DFT-r2SCAN predicts that PdCuZnGa (space group F-43m) has a DOS at the Fermi level of 0.27 per eV per atom. DFT-r2SCAN predicts that Cr2Al (space group P-3m1) has a DOS at the Fermi level of 0.044 per eV per atom. r2SCAN+rVV10 gives Cu2InTe3 (space group Cc) a DOS at the Fermi level of 0.41 per eV per atom. DFT-r2SCAN gives MoNi9Ge2 (space group P4/mmm) a DOS at the Fermi level of 0.79 per eV per atom.